First-principles data

Mg3Mn2H16 [P-4]
functional: r²SCAN
magnetic moment: 0.00 μB per formula unit

Cs4MgBr6 [P4/mnc]
functional: r²SCAN
total magnetic moment: 0.00 μB/formula unit